Simulation summary

Ge1 Si5 (space group P3m1) was studied in r²SCAN, where its unit cell volume (6 atoms) equals 123.7 Å³.
Fe5Pd6Pt7 (space group Pmm2) was studied in r²SCAN, where its cell volume V (18 atoms) equals 259.7 Å³.
Within optB88-vdW, α-cristobalite silicon(IV) oxide is found to have a volume of the unit cell (Z = 4) of 150.7 Å³.
Cu3 Hf1 Na1 Se4 (space group P4̄3m) was studied in HSE06, where its unit cell volume (Z = 1) equals 218.1 Å³.
Within PET-OMAD-S (machine-learned potential), O5 Ta1 V1 (space group I4mm) is found to have a cell volume (14 atoms) of 237.3 Å³.
Cr7 Mn1 O48 Sb8 Sr16 (space group I4/m) was studied in r2SCAN+U, where its volume of the unit cell equals 1963 Å³ and its number of formula units Z equals 2.
KCuAlF6 (space group P4mm) was studied in r²SCAN, where its cell volume (9 atoms) equals 118.8 Å³ and its volume per atom equals 13.20 Å³.
Within r²SCAN, HoPtSb (space group F-43m) is found to have a cell volume (Z = 4) of 280.9 Å³.
Within LAK, Ba1 Cl1 O6 Rh1 (space group P312) is found to have a unit cell volume (Z = 1) of 125.2 Å³ and a volume per atom of 13.92 Å³.
Within MACE-MPA-0 (machine-learned potential), Cd2 S1 Se2 Zn1 (space group Imm2) is found to have a cell volume V of 317.7 Å³ and a number of formula units Z of 2.
Br2 H1 Na1 Zn1 (space group Pmmm) was studied in PBEsol, where its cell volume (5 atoms) equals 97.05 Å³.
Ag1 Li3 (space group Fm3̄m) was studied in PBE, where its conventional cell volume equals 269.6 Å³ and its number of atoms in the cell equals 16.
Be1 Cd3 Mg2 S6 (space group P3m1) was studied in HSE06, where its volume of the unit cell (Z = 1) equals 272.3 Å³.
ordered Cd₀.₅Hg₀.₅S (space group I4̄2d) was studied in r²SCAN, where its unit cell volume equals 411.3 Å³, its number of atoms in the cell equals 16 and its volume per atom equals 25.70 Å³.
Within MACE-MPA-0 (machine-learned potential), Mg3 O7 Zn4 (space group R3m) is found to have a volume of the conventional unit cell (hexagonal axes, 42 atoms) of 517.8 Å³ and a volume per atom of 12.33 Å³.
Cl3 Cu1 Mn1 (space group R3̄) was studied in r2SCAN+U, where its volume of the unit cell (hexagonal axes, Z = 6) equals 658.2 Å³ and its volume per atom equals 21.94 Å³.